crystal & symmetry & theory & unscreened plasma energy of free electrons [eV] & least unscreened plasma energy over polarisations [eV] & lowest plasmon [eV] & sunlight absorbed by an opaque piece [%] & daylight through a 10 nm film [%] & width of hyperbolic range [eV] \\
\hline
Cu2 Hf3 & I4/mmm & r2SCAN & 3.82 & 2.57 & 16.33 & 42 & 21 & 0.00 \\